Simulation summary

1. HfK2S4Y [P2/m]: DFT-r2SCAN energy width ΔE of the hyperbolic window 0.86 eV, average imaginary part of the interband relative permittivity (800–2500 nm) 0.81